1. ZrSiO4 [P-3m1]: PET-OMAD-S (machine-learned potential) unit-cell volume (Z = 2) 269.8 Å³
2. monoclinic V3OF11 [P21]: r²SCAN+U+rVV10 unit-cell volume 363.3 Å³, number of atoms in the cell 30
3. tetragonal LiCo3Rh4 [I4/mmm]: r2SCAN unit-cell volume (Z = 2) 204.0 Å³, volume per atom 12.75 Å³
4. cubic Y3Sc2Al3O12 (yttrium scandium aluminium garnet) [Ia-3d]: HSE06 unit-cell volume 1870 Å³, number of formula units Z 8
5. Si (elemental silicon): GFN1-xTB (tight binding) unit-cell volume 175.9 Å³, number of atoms in the cell 8, volume per atom 21.98 Å³
6. triclinic SrCd15Zn8Se16S8 [P1]: HSEsol unit-cell volume 1204 Å³, number of formula units Z 1, volume per atom 25.08 Å³
7. orthorhombic BaFeO4 (barium ferrate(VI)) [Pnma]: HSE06 unit-cell volume (24 atoms) 369.6 Å³, volume per atom 15.40 Å³
8. monoclinic SiO2 (silicon(IV) oxide) [Cc]: non-SCC DFTB (tight binding) unit-cell volume (Z = 8) 343.2 Å³
9. orthorhombic ScTiNi [Pnma]: SevenNet-l3i5 (machine-learned potential) (remark: doubtful: it relaxed to a cell whose proportions differ from the given one's by over 8%) unit-cell volume 205.9 Å³, number of formula units Z 4
10. rhombohedral WCu5 [R-3c]: LDA unit-cell volume (hexagonal axes, 36 atoms) 427.3 Å³
11. tetragonal IrPt4 [I4/m]: PET-OMat-S (machine-learned potential) unit-cell volume (10 atoms) 153.9 Å³
12. tetragonal Sc3CoAu2 [P4/mmm]: HSE06 unit-cell volume 111.2 Å³, number of atoms in the cell 6, volume per atom 18.54 Å³
13. C54-titanium disilicide: PBEsol unit-cell volume (Z = 8) 332.1 Å³
14. tetragonal HfSnS4 [I-4m2]: PET-OMat-S (machine-learned potential) unit-cell volume (12 atoms) 313.1 Å³
15. rhombohedral Cs2ZnSeSO6 [R-3m]: LDA unit-cell volume (hexagonal axes, Z = 6) 1038 Å³
16. monoclinic Y3NiRh [P21/m]: r2SCAN unit-cell volume 230.3 Å³, number of formula units Z 2